* Pt5InGe (P4/mmm), +0.75% biaxial strain in the (001) plane: PBEsol average volume per atom 16 A^3/atom
* dolomite (calcium magnesium carbonate), F substituting for O: r2SCAN with HSE06 band edges N_unpaired (q = +1) 0.00, N_unpaired (q = 0) 1, N_unpaired (q = -1) 0.00